First-principles data

Crystal & Functional & Work of separation [J/m²] & Shortest distance across [Å] & Interface dipole [eV] \\
\hline
hexagonal cadmium sulfide (10-10)/tin selenide (100) [Pnma] & r²SCAN+rVV10 & 0.423 & 2.76 & 0.712 \\